Calculated properties

At the DFT (r2SCAN) level, NiMnCr$_{2}$O$_{6}$ [R3] shows a unit-cell volume (hexagonal axes) of 285.3 Å³ and a number of atoms in the cell of 30.
At the DFT (r2SCAN) level, ordered Mg$_{0.5}$Zn$_{0.5}$SiP$_{2}$ [Pc] shows a unit-cell volume of 318.9 Å³, a number of atoms in the cell of 16 and a volume per atom of 19.93 Å³.